According to DFT-PBEsol, rhombohedral CoMnO6Ti2 (space group R3, rhombohedral) (remark: another spin order may be lower) has a net magnetic moment of 2.0 μB/formula unit.
According to DFT (r2SCAN), Ta2W3Mo2 (space group R-3m) has a net magnetic moment of 0.00 μB/formula unit.